| crystal | space group | method | result |
|---|---|---|---|
| orthorhombic MnMoZr | Imma | DFT (r2SCAN) | calculated density 7.91 g/cc; signed distance to the hull of all other phases (positive above) 41 meV/atom; cohesive energy of the solid 4.96 eV atom⁻¹; total density of states (TDOS) at EF 0.69 per eV per atom |
| orthorhombic LaPd2Zn | Pnma | DFT (r2SCAN) | Zn 3d PDOS per atom integrated over occupied states 9.9; EF-referenced center of mass of the occupied Zn 3d partial DOS -7.36 eV |
| hexagonal AlAsHNa | P63mc | PET-OMat-S (machine-learned potential) | elastic stiffness constant C44 16.45 GPa; Voigt-Reuss-Hill Poisson ratio ν_VRH 0.236; polycrystalline longitudinal sound velocity 4.864 km/s; polycrystalline transverse sound velocity 2.860 km/s; Debye temperature (elastic) 352.5 K |
| BiCuPdSe3 | P212121 | DFT (r2SCAN) | hydrostatic pressure coefficient of the energy gap 10.7 meV/GPa; theoretical volume deformation potential of the band gap aV -0.48 eV; theoretical volume deformation potential of the minimum direct band gap -0.40 eV; incompressibility K 45.2 GPa |
| orthorhombic Cu4GaSn | Cmcm | DFT (r2SCAN) | ρλ figure of merit along the worst transport axis 15.8 ×10⁻¹⁶ Ω m² |
| tetragonal Te4Ti | P4/mcc | r²SCAN+rVV10 | E_f -0.47 eV atom⁻¹ |
| monoclinic BaGaO5Ta | C2/c | DFT-PBEsol | mean atomic volume 14.4 Å³ per atom |
| triclinic C4H4ClCuN2S | P-1 | r²SCAN+rVV10 | K0 20 GPa |
| tetragonal MgRh3Ti2 | P4/mmm | DFT (r2SCAN) | mean Mg Bader volume 5.4 Å3; mean Ti Bader volume 9.2 Å3; mean Rh Bader volume 21.7 Å3 |
| cubic Co4CuInSe8 | F-43m | DFT (r2SCAN) | theoretical Eg 0.35 eV |
| HfCoAl3 | Pnma | DFT (r2SCAN) | abs(CQ) for Co 27.3 MHz; position of the highest-frequency peak in the cobalt NQR spectrum 5.85 MHz |
| tetragonal ordered BaMg0.5Zn1.5Ge2 | P-4m2 | DFT (r2SCAN) | mean ε2 over 800–2500 nm (interband only, no Drude term) 12 |
| rhombohedral Ir2Sc4Zn | R-3m | DFT (LDA) | theoretical Eg 0.00 eV |
| Y2CrN | R-3m | SevenNet-l3i5 (machine-learned potential) | softest optical mode frequency at q = 0 (negative if unstable) 104.2 1/cm |
| tetragonal Bi2BrNdO4 | P4/mmm | DFT (r2SCAN) | mean on-site force constant Φii of Nd 201 N/m; mean on-site force constant Φii of Bi 198 N/m; mean on-site force constant Φii of O 145 N/m; mean on-site force constant Φii of Br 32 N/m |
| Li2SiTeO6 | R3 | DFT-PBEsol | E_f -1.97 eV atom⁻¹ |